Within r2SCAN+rVV10, CaMg2Sb2 (space group P-3m1) is found to have a mean Bader charge on calcium atoms of 1.45 e, a mean Bader charge on magnesium atoms of 1.56 e and a mean Bader charge on antimony atoms of -2.28 e. Within r2SCAN+rVV10, triclinic C21H14BrClN2 (space group P-1, no. 2) is found to have a mean Bader charge on carbon atoms of 0.05 e, a mean Bader charge on hydrogen atoms of 0.07 e, a mean Bader charge on nitrogen atoms of -0.80 e, a mean Bader charge on bromine atoms of -0.08 e and a mean Bader charge on chlorine atoms of -0.26 e. Within r2SCAN meta-GGA, SrMgSn (space group P63mc) is found to have a mean Bader charge on strontium atoms of 1.31 e, a mean Bader charge on magnesium atoms of 1.31 e and a mean Bader charge on tin atoms of -2.63 e. Sr4TlSn3 (space group Pmm2) was studied in r2SCAN meta-GGA, where its mean Bader charge on strontium atoms equals 1.35 e, its mean Bader charge on thallium atoms equals -1.30 e and its mean Bader charge on tin atoms equals -1.36 e. tetragonal Sr2MgAu3Zn4 (space group P-4m2, no. 115) was studied in r2SCAN meta-GGA, where its mean Bader charge on strontium atoms equals 1.41 e, its mean Bader charge on magnesium atoms equals 1.43 e, its mean Bader charge on gold atoms equals -1.28 e and its mean Bader charge on zinc atoms equals -0.10 e. Within r2SCAN meta-GGA, YCoCuSi2 (space group I-4m2) is found to have a mean Bader charge on yttrium atoms of 1.70 e, a mean Bader charge on cobalt atoms of -0.36 e, a mean Bader charge on copper atoms of -0.40 e and a mean Bader charge on silicon atoms of -0.47 e. LaHfIr2Zn (space group I-4m2) was studied in r2SCAN meta-GGA, where its mean Bader charge on lanthanum atoms equals 1.57 e, its mean Bader charge on hafnium atoms equals 1.59 e, its mean Bader charge on iridium atoms equals -1.63 e and its mean Bader charge on zinc atoms equals 0.10 e. Within r2SCAN+rVV10, hexagonal BaAgBi (space group P63/mmc, no. 194) is found to have a mean Bader charge on barium atoms of 1.32 e, a mean Bader charge on silver atoms of -0.36 e and a mean Bader charge on bismuth atoms of -0.96 e.